First-principles data

formula & symmetry & theory & thermoelastic relaxation strength at 300 K (HSE06) [parts per thousand] \\
\hline
monoclinic CaLaMgO$_{6}$Ta & #4 & derived from first-order quasi-harmonic phonons in HSE06 (with r2SCAN's k-mesh correction) & 12.35 \\